As3Au4Ba2Ca2P (Cm, No. 8); HISS; cell volume: 581.3 Å³; number of atoms in the cell: 24
EuIr4Si2 (Cmmm, No. 65); r²SCAN; cell volume: 226.0 Å³; number of atoms in the cell: 14
Co2In4Y3 (P-6, No. 174); GGA-PBEsol; cell volume: 187.1 Å³; number of atoms in the cell: 9
NbV (Pm-3m, No. 221); GGA-PBE; cell volume (Z = 1): 31.78 Å³